triclinic MnYGeO5 (space group P-1, #2), at 600 kelvin by r2SCAN+U → intragrain lattice thermal conductivity along a for a grain size of 100 nm 1.8 W/mK, single-grain lattice thermal conductivity κl (b axis, 100 nm grain) 2.2 W/mK, lattice thermal conductivity along the c axis within a single 100 nm grain 2.0 W/mK
NiMnTeO6 (space group P42nm), at 600 K by r2SCAN+U → intragrain lattice thermal conductivity along a for a grain size of 100 nm 7.7 W/mK, single-grain lattice thermal conductivity κl (b axis, 100 nm grain) 7.7 W/mK, lattice thermal conductivity along the c axis within a single 100 nm grain 8.3 W/mK
X2-scandium oxyorthosilicate, at 600 kelvin by r²SCAN → intragrain lattice thermal conductivity along a for a grain size of 100 nm 2.5 W/mK, single-grain lattice thermal conductivity κl (b axis, 100 nm grain) 2.1 W/mK, lattice thermal conductivity along the c axis within a single 100 nm grain 2.2 W/mK
triclinic ScAu3O6 (space group P-1, #2), at 600 kelvin by r²SCAN → intragrain lattice thermal conductivity along a for a grain size of 100 nm 3.0 W/mK, single-grain lattice thermal conductivity κl (b axis, 100 nm grain) 4.3 W/mK, lattice thermal conductivity along the c axis within a single 100 nm grain 3.7 W/mK
tetragonal BiBa4SbO (space group I4mm, #107), at 600 kelvin by r2SCAN+rVV10 → intragrain lattice thermal conductivity along a for a grain size of 100 nm 0.68 W/mK, single-grain lattice thermal conductivity κl (b axis, 100 nm grain) 0.68 W/mK, lattice thermal conductivity along the c axis within a single 100 nm grain 0.41 W/mK
orthorhombic CoLaB3O7 (space group Cmme, #67), at 300 kelvin by r2SCAN+U → intragrain lattice thermal conductivity along a for a grain size of 100 nm 7.2 W/mK, single-grain lattice thermal conductivity κl (b axis, 100 nm grain) 7.2 W/mK, lattice thermal conductivity along the c axis within a single 100 nm grain 5.1 W/mK
Cs2PdCl4 (space group P4/mmm), at 300 K by r2SCAN+rVV10 → intragrain lattice thermal conductivity along a for a grain size of 100 nm 0.55 W/mK, single-grain lattice thermal conductivity κl (b axis, 100 nm grain) 0.55 W/mK, lattice thermal conductivity along the c axis within a single 100 nm grain 0.74 W/mK
Y2CuZnAs2O2 (space group P-4m2), at 300 K by r²SCAN (remark: metallic, and in good metals electrons carry most of the heat; the lattice part leaves out scattering by electrons, so may be too high) → intragrain lattice thermal conductivity along a for a grain size of 100 nm 4.6 W/mK, single-grain lattice thermal conductivity κl (b axis, 100 nm grain) 4.6 W/mK, lattice thermal conductivity along the c axis within a single 100 nm grain 0.71 W/mK